According to r²SCAN, Mg3N2 [P63/mmc] has a m*_DOS (electrons) of 0.20 m_e, an effective DOS N_c (T = 300 K) of 2.3e+18 cm^-3, an energy difference between the first and second conduction bands of 1.83 eV, a hole effective mass of 3.5 m_e, a hole density-of-states effective mass of 8.2 m_e and a VB effective density of states at 300 K of 5.9e+20 cm^-3. At the r²SCAN+U+rVV10 level, Na6CoBr6Cl2 [R-3m] shows a m*_DOS (electrons) of 18 m_e, an effective DOS N_c (T = 300 K) of 1.8e+21 cm^-3, an E(next same-spin CB) − E(lowest CB) of 0.42 eV, a hole effective mass of 2.6 m_e, a hole density-of-states effective mass of 3.2 m_e and a VB effective density of states at 300 K of 1.5e+20 cm^-3. At the r²SCAN level, ordered RbHg0.5Cd0.5F3 [Fm-3m, no. 225] shows a m*_DOS (electrons) of 0.45 m_e, an effective DOS N_c (T = 300 K) of 7.5e+18 cm^-3, an energy difference between the first and second conduction bands of 4.85 eV, a hole effective mass of 1.0 m_e, a hole density-of-states effective mass of 6.7 m_e and a VB effective density of states at 300 K of 4.3e+20 cm^-3. According to r²SCAN, the barium copper fluoride BaCu3F9 [Amm2, no. 38] has a m*_DOS (electrons) of 6.9 m_e, an effective DOS N_c (T = 300 K) of 4.5e+20 cm^-3, an E(next same-spin CB) − E(lowest CB) of 0.08 eV, a hole effective mass of 2.4 m_e, a hole density-of-states effective mass of 4.9 m_e and a VB effective density of states at 300 K of 2.7e+20 cm^-3. At the r²SCAN+U level, the thallium uranium fluoride TlUF5 [P21/c, no. 14] shows a m*_DOS (electrons) of 15 m_e, an effective DOS N_c (T = 300 K) of 1.5e+21 cm^-3, an E(next same-spin CB) − E(lowest CB) of 0.00 eV, an E_CBM(opposite spin) − E_CBM of 0.93 eV, a hole effective mass of 24 m_e and a hole density-of-states effective mass of 11 m_e. At the r²SCAN+rVV10 level, Tl3CeBr2Cl6 [P2/m] shows a m*_DOS (electrons) of 20 m_e, an effective DOS N_c (T = 300 K) of 2.2e+21 cm^-3, an energy difference between the first and second conduction bands of 0.11 eV, a hole effective mass of 2.8 m_e, a hole density-of-states effective mass of 2.5 m_e and a VB effective density of states at 300 K of 1e+20 cm^-3. According to r²SCAN+U, the sodium iron tin oxide Na2FeSnO4 [P2/m, no. 10] has a m*_DOS (electrons) of 0.43 m_e, an effective DOS N_c (T = 300 K) of 7e+18 cm^-3, an E(next same-spin CB) − E(lowest CB) of 1.31 eV, a hole effective mass of 16 m_e, a hole density-of-states effective mass of 17 m_e and a VB effective density of states at 300 K of 1.8e+21 cm^-3. According to r²SCAN+rVV10, the cesium strontium calcium chloride Cs3Sr2CaCl9 [P-3m1, no. 164] has a m*_DOS (electrons) of 0.41 m_e, an effective DOS N_c (T = 300 K) of 6.6e+18 cm^-3, an energy difference between the first and second conduction bands of 0.44 eV, a hole effective mass of 2.8 m_e, a hole density-of-states effective mass of 9.6 m_e and a VB effective density of states at 300 K of 7.5e+20 cm^-3. According to r²SCAN+rVV10, the rubidium yttrium copper chloride RbYCuCl5 [C2/c, no. 15] has a m*_DOS (electrons) of 1.1 m_e, an effective DOS N_c (T = 300 K) of 2.9e+19 cm^-3, an energy difference between the first and second conduction bands of 0.34 eV, a hole effective mass of 10 m_e, a hole density-of-states effective mass of 9.2 m_e and a VB effective density of states at 300 K of 7e+20 cm^-3. At the r²SCAN+rVV10 level, the rubidium thallium silver bromide RbTlAgBr6 [C2, no. 5] shows a m*_DOS (electrons) of 4.2 m_e, an effective DOS N_c (T = 300 K) of 2.1e+20 cm^-3, an E(next same-spin CB) − E(lowest CB) of 0.99 eV, a hole effective mass of 7.1 m_e, a hole density-of-states effective mass of 7.1 m_e and a VB effective density of states at 300 K of 4.7e+20 cm^-3. According to r²SCAN+U, NiTcO5 [C2/c] has a m*_DOS (electrons) of 6.0 m_e, an effective DOS N_c (T = 300 K) of 3.7e+20 cm^-3, an E(next same-spin CB) − E(lowest CB) of 0.51 eV, a hole effective mass of 2.3 m_e, a hole density-of-states effective mass of 5.1 m_e and a VB effective density of states at 300 K of 2.9e+20 cm^-3. According to r²SCAN+rVV10, Rb2Sc2HfS6 [C2/m] has a m*_DOS (electrons) of 1.7 m_e, an effective DOS N_c (T = 300 K) of 5.4e+19 cm^-3, an energy difference between the first and second conduction bands of 0.29 eV, a hole effective mass of 0.70 m_e, a hole density-of-states effective mass of 2.0 m_e and a VB effective density of states at 300 K of 6.9e+19 cm^-3. According to r²SCAN+rVV10, the cesium silver magnesium bromide Cs2Ag2MgBr6 [R-3m, no. 166] has a m*_DOS (electrons) of 0.29 m_e, an effective DOS N_c (T = 300 K) of 4e+18 cm^-3, an energy difference between the first and second conduction bands of 1.56 eV, a hole effective mass of 2.2 m_e, a hole density-of-states effective mass of 7.2 m_e and a VB effective density of states at 300 K of 4.8e+20 cm^-3. According to r²SCAN+rVV10, BaAg2SiSe3S [P1, no. 1] has a m*_DOS (electrons) of 0.25 m_e, an effective DOS N_c (T = 300 K) of 3.1e+18 cm^-3, an energy difference between the first and second conduction bands of 1.44 eV, a hole effective mass of 0.40 m_e, a hole density-of-states effective mass of 0.40 m_e and a VB effective density of states at 300 K of 6.4e+18 cm^-3. According to r²SCAN, KTlBa2F8 [P2/m] has a m*_DOS (electrons) of 1.2 m_e, an effective DOS N_c (T = 300 K) of 3.4e+19 cm^-3, an energy difference between the first and second conduction bands of 3.72 eV, a hole effective mass of 4.8 m_e, a hole density-of-states effective mass of 9.8 m_e and a VB effective density of states at 300 K of 7.7e+20 cm^-3. At the r²SCAN+rVV10 level, Na2(HPO3F)2·5H2O [C2/c, no. 15] shows a m*_DOS (electrons) of 0.55 m_e, an effective DOS N_c (T = 300 K) of 1e+19 cm^-3, an energy difference between the first and second conduction bands of 1.07 eV, a hole effective mass of 16 m_e, a hole density-of-states effective mass of 14 m_e and a VB effective density of states at 300 K of 1.3e+21 cm^-3.